Simulation summary

potassium tetraborate (K2B4O7) [P-1, no. 2] by r²SCAN -> mean Bader charge (K) 0.88 e, mean Bader charge (B) 2.43 e, mean Bader charge (O) -1.64 e
YCu2BiO2Se2 [Cm, no. 8] by GGA-PBEsol -> mean electron mass 0.33 electron masses